Calculated properties

[DFT-r2SCAN] YPtAgAu [F-43m]: avg. Bader charge (Y) = 1.83 e, avg. Bader charge (Pt) = -1.08 e, avg. Bader charge (Ag) = 0.03 e, avg. Bader charge (Au) = -0.78 e
[r²SCAN+rVV10] AgAlSiSe4 [I-4]: VB1–VB2 splitting = 0.31 eV
[r²SCAN+rVV10] BiGaAlSe4 [P4/nnc]: root-mean-square displacement of Bi along one axis at 0 K = 0.037 Å, root-mean-square displacement of Ga along one axis at 0 K = 0.045 Å, root-mean-square displacement of Al along one axis at 0 K = 0.053 Å, root-mean-square displacement of Se along one axis at 0 K = 0.045 Å
[DFT-r2SCAN] HfTaSn [I4/mmm]: unscreened Drude plasma energy = 3.73 eV, lowest unscreened intraband plasma energy over electric-field directions = 3.61 eV, position of the lowest plasmon resonance = 18.20 eV, percentage of solar radiation absorbed by an opaque slab = 45 %, T_lum (film thickness 10 nm) = 25 %, hyperbolic window width = 0.00 eV
[DFT-r2SCAN] La2CuGeN [P2_1/m]: D(EF) = 0.34 per eV per atom
[DFT-r2SCAN] Ca2BiNbO6 [Cmc2_1], at T = 300 K: third-order force as a percentage of the second-order force for classical thermal displacements = 15, percentage share of four-phonon interactions in the scattering of heat-conducting phonons = 22, wave-like tunneling share of κL in percent = 37
[r²SCAN, harmonic] Ta3Tc [P4/mmm], element: Tc: single-axis r.m.s. atomic displacement √⟨u²⟩ of Tc at T = 298 K (r2SCAN meta-GGA) = 0.052 Å
[DFT-PBEsol] LaY3O6 [Cm]: mean electronic dielectric constant ε∞ = 4.623, mean long-wavelength refractive index = 2.150
[DFT-HSE06] RbCdInCl6 [P312]: electron band mass = 0.59 m0
[DFT-r2SCAN] CeIr2Si(001) surface [I4_1/amd], terminated by Ir over Ce: γ_surf = 1.6 J/m^2
[DFT-HSE06] Mg2Pd2TeSeO12 [C2]: formation energy per atom = -1.1 eV/atom
[DFT-r2SCAN] ordered YSe0.2S0.8 [C2/m]: elastic modulus c11 = 134 GPa, elastic modulus c12 = 90.1 GPa, elastic modulus c13 = 61.7 GPa, elastic modulus c22 = 154 GPa, elastic modulus c23 = 40.8 GPa, elastic modulus c33 = 184 GPa
[r²SCAN+rVV10] half-Heusler LiInSi, temperature: 300: largest eigenvalue of κ_lat (r2SCAN, phonon BTE, T = 300 K) = 11.90 W/m·K, isotopically pure average lattice thermal conductivity at 300 K (r2SCAN, BTE) = 11.99 W/m·K, four-phonon contribution to the total scattering rate of heat-carrying phonons at 300 K (dispersion-corrected r2SCAN) = 10 %, phonon mean free path at which the normalized cumulative κL reaches 0.5 (BTE with r2SCAN, T = 300 K) = 103.6 nm, phononic thermal conductivity κph parallel to the crystallographic a axis at 300 K from the BTE at the r2SCAN level = 11.90 W/m·K, κL along b at 300 K (r2SCAN, phonon BTE) = 11.90 W/m·K
[DFT-r2SCAN] beta-silicon carbide, vacancy–H complex (V_C–H_i): metastable transition level ε(2+/+) measured from the VBM = 0.48 eV
[DFT-r2SCAN] SrCuSF [P4/nmm]: distance to the convex hull = 0.0 meV atom⁻¹, cohesive energy (E_coh) = 4.69 eV/atom, mass density = 5.01 g/cm^3
[DFT-r2SCAN] TiTaTc2 [Fm-3m]: mass density = 11.47 g/cm^3, energy relative to the most stable decomposition products = -15 meV atom⁻¹, cohesive energy (E_coh) = 6.88 eV/atom, total density of states (TDOS) at EF = 0.74 per eV per atom